Simulation summary

When Al2S2Se [Imm2] (lattice fixed to that of Ga2S2Se) is calculated with HLE16, the calculated E_gap is 2.36 eV. When PaRb2Sc2Te6 [C2/m] is calculated with r2SCAN+rVV10 shifted to the HSE06 gap, the refractive index along c* at a wavelength of 589 nm is 2.36, the refractive index for 589 nm light polarised parallel to the b-axis is 2.81 and the refractive index along the a axis at 589 nm is 2.81. We ran r2SCAN+rVV10 on Br4LiMgRb [P21/m] and found that its average electron effective mass is 0.37 mₑ. We ran r2SCAN on Na4P4O8N4H4·2H2O [C2/c] and found that its E above hull is 37 meV per atom, its E_coh is 4.34 eV/atom and its ρ_calc is 2.29 g/cm^3. When ordered InP0.5As0.375Sb0.125 [P3m1] is calculated with PBEsol, the calculated E_gap is 0.00 eV. We ran r2SCAN on the Mössbauer signal from 99Ru nuclei in Hf3NRu [Cmcm] and found that its Ru Mössbauer isomer shift with respect to ruthenium metal is 0.14 mm/s, its signed quadrupole coupling constant (QCC) of Ru is 0.60 mm/s, its main component Vzz of the EFG tensor at Ru is 7.74 ×10²¹ V/m² and its EFG asymmetry parameter η at the Ru site is 0.69. We ran MACE-MPA-0 (machine-learned potential) on the (0001) surface of chrome carbide [R-3c] (d_slab = 4.5 Å) (remark: doubtful) and found that its surface energy σ is 2.92 J/m^2. When O9Te2V2 [P21/c] is calculated with r2SCAN, the E above hull is 0.0 meV per atom, the E_coh is 4.86 eV/atom, the ρ_calc is 4.76 g/cm^3 and the formation energy with SOC is -1.816 eV/atom. We ran r2SCAN on C3NNb4 [R-3m] and found that its shear modulus G is 191 GPa and its modulus of elasticity is 474 GPa. When Ag3RbS4Zr [P-43m] is calculated with HSE06, the calculated E_gap is 2.39 eV. We ran r2SCAN+U on B2BaNiO5 [P1] and found that its elastic stiffness C45 is -8.1 GPa, its elastic stiffness C46 is -5.0 GPa and its elastic stiffness C56 is 8.3 GPa. We ran r2SCAN on CuPt2Zn5 [I4/mmm] and found that its real part of the dielectric function at 633 nm is -21 and its absorptive part ε2 of the complex permittivity for 633 nm light is 11. We ran r2SCAN on La4O4S3 [Amm2] and found that its root-mean-square displacement of lanthanum atoms along a at 298 K is 0.077 Å, its La rms displacement from equilibrium along b, ⟨u_b²⟩^(1/2), at 298 K is 0.070 Å, its rms vibrational amplitude of lanthanum in the c direction at 298 K is 0.079 Å, its root-mean-square displacement of oxygen atoms along a at 298 K is 0.083 Å, its O rms displacement from equilibrium along b, ⟨u_b²⟩^(1/2), at 298 K is 0.078 Å and its rms vibrational amplitude of oxygen in the c direction at 298 K is 0.097 Å. When the (211) surface of InSnV6 [Pm-3] is calculated with r2SCAN, the work function φ is 4.04 eV. When Sr2YSe3 [P-3m1] is calculated with r2SCAN+rVV10, the main component Vzz of the EFG tensor at Sr is -0.96 ×10²¹ V/m², the EFG asymmetry parameter η at the Sr site is 0.00, the modulus of the strontium nuclear quadrupole coupling e²Qq/h is 7.08 MHz, the highest NQR transition frequency for Sr is 1.18 MHz, the main component Vzz of the EFG tensor at Y is 0.48 ×10²¹ V/m² and the EFG asymmetry parameter η at the Y site is 0.00. We ran r2SCAN on Cu4MnS7Si2 [C2] (T = 300 K) and found that its upper cut-off frequency enclosing 50% of the integrated spectral thermal conductivity κ(ω) for 100 nm grains is 45 cm-1 and its upper cut-off frequency enclosing 90% of the integrated spectral thermal conductivity κ(ω) for 100 nm grains is 67 cm-1. When C8H6O6Pb [P-1] is calculated with r2SCAN+rVV10, the Pugh ratio (K/G) is 2.14, the longitudinal sound velocity vL is 4.01 km s⁻¹, the transverse sound velocity is 2.15 km s⁻¹, the average sound velocity is 2.40 km s⁻¹, the Debye temperature θD is 335 K and the minimum lattice thermal conductivity is 1.0 W/mK. We ran r2SCAN on FeCo7 [Fm-3m] and found that its B0 is 205 GPa. We ran PET-OMAD-S (machine-learned potential) on ordered In0.8Ga0.2As [Imm2] (-2% strain applied along the [100] axis) and found that its E_strained − E_unstrained is 2.456 meV per atom and its axial stress under uniaxial loading (tensile positive) is -1.472 GPa. We ran r2SCAN+rVV10 with HSE06 band edges on ML PbI2 contacted by Mo(110) (remark: the sheet didn't stay whole; this method failed a lab check: a barrier's change between two contacts, against spectra) and found that its Schottky barrier to the valence band is 1.66 eV. We ran r2SCAN with spin–orbit coupling on Cu2GeS2Se2Zn [Pmn21] (remark: The undoped crystal's own electrons and holes change the coefficient by 10 μV/K or more up to 10¹⁸ per cm³ at 600 K and up to 10¹⁹ at 900 K, and the second set's often at heavier doping and lower temperature too. Those values, of which some even have their sign reversed, hang on the gap, and on giving electrons and holes the same relaxation time. r2SCAN usually makes a gap too narrow. HSE06 gives these bands a gap of 1.45 eV) and found that its thermoelectric power of the undoped crystal at 600 K is -366 μV/K and its thermoelectric power of the undoped crystal at 900 K is -253 μV/K. When Fe4Li21O16 [C2] is calculated with r2SCAN+U, the average net Bader charge per Li atom is 0.88 e, the average net Bader charge per Fe atom is 1.60 e and the average net Bader charge per O atom is -1.55 e. When GeP3S4Y8 [R-3m] is calculated with r2SCAN, the maximum ρλ over the transport axes is 20.4 ×10⁻¹⁶ Ω m². We ran r2SCAN on Zn2Si2SbAs3 [C2] and found that its κph,a (300 K, r2SCAN BTE) is 16.41 W/mK, its r2SCAN lattice thermal conductivity κL in the b direction at room temperature from the phonon Boltzmann equation is 15.77 W/mK, its lattice thermal conductivity along the c axis at room temperature (BTE, r2SCAN) is 17.39 W/mK, its mean free path above which phonons carry half of the heat at room temperature (Boltzmann transport, r²SCAN) is 223.4 nm, its average lattice thermal conductivity κL at room temperature without isotope scattering (Boltzmann transport equation, r2SCAN) is 17.08 W/mK and its r2SCAN BTE 4ph share of heat-carrying phonon scattering at room temperature is 9.5 %.